First-principles data

According to r2SCAN+rVV10 with HSE06 band edges, 1L-MoSSe (S side down) contacted by Nb (110) (remark: the sheet didn't stay whole; this method failed a lab check: a barrier's change between two contacts, against spectra) has an n-type SBH of 0.643 eV and a p-type SBH of 1.30 eV.
At the r2SCAN+rVV10 with HSE06 band edges level, P4/mmm TiAl(110) on F-43m ZnSe(100) (remark: this method failed a lab check: a barrier's change between two metals on one substrate) shows an n-type SBH of 0.972 eV and a p-type SBH of 1.37 eV.